DFT results

[r2SCAN meta-GGA] In3TiSc12 [P4/mmm, tetragonal]: bare plasma frequency ωpl = 1.79 eV, root-mean-square Fermi velocity = 2.12 ×10⁵ m/s, bulk resistivity × electron mean free path = 36.4 ×10⁻¹⁶ Ω m², minimum plasma frequency = 1.54 eV, ωp,max = 1.91 eV, product of resistivity and electron mean free path along the most favourable axis = 31.2 ×10⁻¹⁶ Ω m²
[r2SCAN+rVV10] 1T-rhodium ditelluride [P-3m1, trigonal], neutral vacancy on the Rh sublattice (VRh), μ_Rh at the Rh-rich limit: energy of formation with atoms fixed at their unrelaxed positions = 2.50 eV, ΔM_tot = 0.0 μB
[r2SCAN with spin–orbit coupling] CdSbP [C2, monoclinic] (remark: The undoped crystal's own electrons and holes change the coefficient by 10 μV/K or more up to 10¹⁸ per cm³ at 600 K and up to 10¹⁹ at 900 K, and the second set's often at heavier doping and lower temperature too. Those values hang on the gap, and on giving electrons and holes the same relaxation time. r2SCAN usually makes a gap too narrow. HSE06 gives these bands a gap of 0.69 eV): thermopower S (undoped, best-conducting direction, 300 K) = 587 μV/K, thermopower S (undoped, best-conducting direction, 600 K) = 258 μV/K, thermopower S (undoped, best-conducting direction, 900 K) = 97 μV/K, Seebeck coefficient α without doping (second most conductive axis, T = 300 K) = -449 μV/K, Seebeck coefficient α without doping (second most conductive axis, T = 600 K) = -172 μV/K, Seebeck coefficient α without doping (second most conductive axis, T = 900 K) = -61 μV/K
[r2SCAN+rVV10] RhPtTe4 [P2/m, monoclinic]: Fermi-level density of states g(EF) in the presence of SOC = 0.26 per eV per atom
[r2SCAN meta-GGA] Rh3SrP3 [C2/m, monoclinic]: unscreened Drude ħω_p = 2.92 eV, unscreened plasma energy (minimum over polarisation directions) = 2.16 eV, lowest plasmon frequency = 17.84 eV, solar energy absorption of an opaque layer = 47 %, visible light transmittance of a 10 nm film = 29 %, hyperbolic bandwidth = 0.00 eV
[r2SCAN+rVV10] AlSr2NaP3 [C2/m, monoclinic]: calculated band-gap energy = 0.5 eV
[r2SCAN+rVV10 shifted to the HSE06 gap] FeAs2O [Pmc21, orthorhombic]: refractive index along the a axis at 589 nm = 3.89, nb(589 nm) = 3.21, refractive index n in the crystallographic c direction at λ = 589 nm = 3.39
[PET-OMat-S (machine-learned potential)] ordered Hg0.5Mg0.5Te [P3m1, trigonal]: modulus of rigidity (Hill average) = 12.63 GPa, modulus of elasticity (Hill average) = 33.71 GPa, elastic stiffness c11 = 52.78 GPa, elastic stiffness c12 = 29.16 GPa, elastic stiffness c13 = 20.44 GPa, elastic stiffness c33 = 59.06 GPa
[r2SCAN meta-GGA] Sr2GaSn2 [C2/m], 119Sn Mössbauer spectrum: average Mössbauer isomer shift (IS) referenced to CaSnO3 or SnO2 = 2.07 mm/s
[r2SCAN meta-GGA] Sn2InV9 [P-3c1, trigonal]: cell volume per atom = 16 Å³ per atom
[r2SCAN meta-GGA] orthorhombic lanthanum disulphide (1 0 0) surface, top layer S, then LaS, from the bulk band edges: CBM depth below vacuum = 4.4 eV
[r2SCAN meta-GGA] HfInBa2O6 [Fm-3m, cubic]: calculated Eg^SOC = 0.00 eV